- Li2CdZnSb2 [R3m]: LDA lowest optical phonon at the zone centre (negative if imaginary) 27.42 cm⁻¹
- tetragonal Cs$_2$KMoBrF$_5$ [I4mm]: HSE06 lowest optical phonon at the zone centre (negative if imaginary) 49.53 cm⁻¹
- K2CdSnS3Se [Cm]: r2SCAN lowest optical phonon at the zone centre (negative if imaginary) 54.81 cm⁻¹
- RhPdO$_2$ delafossite: AM05 lowest optical phonon at the zone centre (negative if imaginary) 142.2 cm⁻¹
- rhombohedral LaYScAlO$_6$ [R3], (0001) biaxial strain, ε = +0.8%: PBEsol lowest optical phonon at the zone centre (negative if imaginary) 115.7 cm⁻¹, mean electronic relative permittivity 4.717, long-wavelength refractive index (mean over directions) 2.172, birefringence (extraordinary less ordinary index) -0.104
- rhombohedral ScNaSe$_2$ [R3m]: r2SCAN lowest optical phonon at the zone centre (negative if imaginary) 80.14 cm⁻¹, mean electronic relative permittivity 5.692, long-wavelength refractive index (mean over directions) 2.386, birefringence (extraordinary less ordinary index) -0.506
- FrNaHgS2 [I-4m2]: PBEsol lowest optical phonon at the zone centre (negative if imaginary) 35.88 cm⁻¹
- HfZr2Au [P4/mmm]: r2SCAN lowest optical phonon at the zone centre (negative if imaginary) 71.85 cm⁻¹
- B3P2N [P3m1]: PET-OMAD-S (machine-learned potential) lowest optical phonon at the zone centre (negative if imaginary) 130.4 cm⁻¹
- tetragonal TiSn$_2$ [I4/mcm]: r2SCAN lowest optical phonon at the zone centre (negative if imaginary) 59.46 cm⁻¹
- tetragonal Cs$_2$HAuBr$_6$ [I4/mmm]: PET-OMat-S (machine-learned potential) lowest optical phonon at the zone centre (negative if imaginary) 15.95 cm⁻¹
- chalcopyrite CdSnAs2 [I-42d], +0.8% biaxial strain in the (110) plane: MACE-MPA-0+D3(BJ) (machine-learned potential) lowest optical phonon at the zone centre (negative if imaginary) 25.78 cm⁻¹
- rhombohedral GaAl$_5$N$_5$P [R3]: SG4 lowest optical phonon at the zone centre (negative if imaginary) 162.4 cm⁻¹
- trigonal HgZn$_5$Te$_6$ [P3m1]: r2SCAN lowest optical phonon at the zone centre (negative if imaginary) 19.33 cm⁻¹, mean lattice thermal conductivity at 300 K 2.865 W/(m K), lattice thermal conductivity across the c axis at 300 K 3.586 W/(m K), mean lattice thermal conductivity at 300 K with a single isotope of each element 2.947 W/(m K)
- rhombohedral Sr$_2$AuO$_2$Br [R$\bar{3}$m]: MACE-MPA-0 (machine-learned potential) lowest optical phonon at the zone centre (negative if imaginary) 47.57 cm⁻¹
- tetragonal ordered AlP$_{0.75}$As$_{0.25}$ [P$\bar{4}$m2], (001) biaxial strain, ε = +1%: PBEsol lowest optical phonon at the zone centre (negative if imaginary) 93.98 cm⁻¹